First-principles data

Compound  Symmetry  Functional  Remark  Intrinsic Seebeck coefficient along the c axis at room temperature [μV/K]  Intrinsic Seebeck coefficient along the c axis at 600 K [μV/K]  Intrinsic Seebeck coefficient along the c axis at 900 K [μV/K]
Ag2TeS  Cmc2_1  r2SCAN + SOC  The undoped crystal's own electrons and holes change the coefficient by 10 μV/K or more up to 10²⁰ per cm³ at 300 K, up to 10²⁰ at 600 K and up to 10²¹ at 900 K, and the second set's often at heavier doping and lower temperature too. Those values, of which some even have their sign reversed, hang on the overlap, and on giving electrons and holes the same relaxation time. r2SCAN can close a real gap. HSE06 gives these bands no gap  -37  -67  -88